First-principles data

CaSnF$_6$ in No. 225 by r2SCAN-L → volume of the unit cell (32 atoms) 600.0 Å³
HfTiSi$_2$N$_4$O$_2$ in No. 1 by SevenNet-l3i5+D3(BJ) (machine-learned potential) → volume of the unit cell 134.2 Å³, number of atoms in the cell 10, volume per atom 13.42 Å³
EuMg$_8$Hg$_{23}$Te$_{32}$ in No. 111 by r2SCAN+rVV10 → volume of the unit cell 2226 Å³, number of atoms in the cell 64, volume per atom 34.78 Å³
Ag$_3$Al$_2$GaS$_6$ in No. 157 by r2SCAN → volume of the unit cell 221.9 Å³, number of formula units Z 1